Simulation summary

- monazite-type VLaO4: an optimally tuned hybrid (PBE-based) tuned share of exact exchange at short range 21.8 %, spread of the Wannier function that it's tuned on 1.10 Å²
- orthorhombic InAgS2 (space group Pna21, orthorhombic): an optimally tuned hybrid (PBE-based) tuned share of exact exchange at short range 26.5 %, spread of the Wannier function that it's tuned on 2.15 Å²
- monoclinic SiSe2 (space group P21/c, monoclinic): an optimally tuned hybrid (PBE-based) tuned share of exact exchange at short range 35.2 %, spread of the Wannier function that it's tuned on 2.27 Å²
- monoclinic HgAg2GeTeS3 (space group Cm, monoclinic): an optimally tuned hybrid (PBE-based) tuned share of exact exchange at short range 28.5 %, spread of the Wannier function that it's tuned on 2.97 Å²
- monoclinic ZrS3 (space group P21/m, monoclinic): an optimally tuned hybrid (PBE-based) tuned share of exact exchange at short range 24.1 %, spread of the Wannier function that it's tuned on 2.38 Å²
- monoclinic Ga3Cs5Se7 (space group C2/m, monoclinic): an optimally tuned hybrid (PBE-based) tuned share of exact exchange at short range 36.5 %, spread of the Wannier function that it's tuned on 2.89 Å²
- rhombohedral perovskite AlBiO3: an optimally tuned hybrid (PBE-based) tuned share of exact exchange at short range 23.6 %, spread of the Wannier function that it's tuned on 1.65 Å²
- rhombohedral WY6O12 (space group R-3, rhombohedral): an optimally tuned hybrid (PBE-based) tuned share of exact exchange at short range 22.7 %, spread of the Wannier function that it's tuned on 2.96 Å²